First-principles data

BaAgO2 [P4/mmm] by GGA-PBEsol → unit cell volume 65.05 Å³, number of atoms in the cell 4
D022 TaAl3 [I4/mmm] by r²SCAN → unit cell volume (8 atoms) 125.0 Å³, volume per atom 15.62 Å³
orthorhombic Na$_3$CuVO$_4$ [#63] by PBE+U → unit cell volume (Z = 4) 513.0 Å³
hexagonal Hg$_2$NCl [#194] by r²SCAN → unit cell volume (16 atoms) 424.4 Å³
Zr2S3Se [P3m1] by PBE+D3(BJ) → unit cell volume 134.6 Å³, number of formula units Z 1
Sn3ZnO4 [Pmm2] by rVV10 → unit cell volume (Z = 1) 146.8 Å³
tetragonal TiAgAl$_6$ [#123] by GGA-PBEsol → unit cell volume 127.5 Å³, number of formula units Z 1
triclinic Zn$_2$Se$_4$O$_9$ [#2] by r²SCAN → unit cell volume (Z = 2) 440.7 Å³
TiTcO4 [C2/m] by r²SCAN → unit cell volume (24 atoms) 255.6 Å³
honeycomb sodium iridate by B3LYP → unit cell volume 277.7 Å³, number of formula units Z 4, volume per atom 11.57 Å³
NaGeSiN3 [Cm] by PET-OMAD-S (machine-learned potential) → unit cell volume 273.9 Å³, number of formula units Z 4
rhombohedral CaCu$_4$As$_2$ [#166] by r2SCAN+rVV10 → unit cell volume (hexagonal axes, Z = 3) 328.0 Å³, volume per atom 15.62 Å³
hexagonal La2O3 [P-3m1] by revTPSS → unit cell volume 81.45 Å³, number of formula units Z 1
K2CuNbSe4 [Fddd] by HSE → unit cell volume (64 atoms) 1931 Å³
trigonal MgCo$_3$Mn$_6$O$_{16}$ [#156] by GGA-PBEsol (remark: not the ground state; doubtful) → unit cell volume (26 atoms) 257.7 Å³
tetragonal ordered Mg$_{0.25}$Hg$_{0.75}$O [#139] by DFT-LDA → unit cell volume (16 atoms) 203.2 Å³
TaMoVCrC2 [P4mm] by HSE → unit cell volume (6 atoms) 67.57 Å³
orthorhombic ZnGaSnBi$_3$ [#44] by BEEF-vdW → unit cell volume 439.4 Å³, number of atoms in the cell 12
V2WNi [P4/mmm] by PET-OMat-S (machine-learned potential) → unit cell volume 53.97 Å³, number of atoms in the cell 4
Cr2VNb2N5 [P1] by PET-OMat-S (machine-learned potential) → unit cell volume 194.9 Å³, number of formula units Z 2, volume per atom 9.744 Å³
SnTe5 [P2/m] by r2SCAN+rVV10 → unit cell volume 193.0 Å³, number of formula units Z 1
rhombohedral ordered Ga$_{0.5}$Al$_{0.5}$Sb [#160] by GGA-PBE → unit cell volume (hexagonal axes) 361.7 Å³, number of atoms in the cell 12
tetragonal TaVSi [#129] by GGA-PBEsol → unit cell volume 86.39 Å³, number of formula units Z 2, volume per atom 14.40 Å³
EuCuCoP2 [I-4m2] by r²SCAN → unit cell volume 152.1 Å³, number of atoms in the cell 10